DFT results

Compound  Symmetry  Method  Static permittivity
Cs₂PdAs₂  Cmcm, orthorhombic  r²SCAN and r²SCAN+rVV10  11.3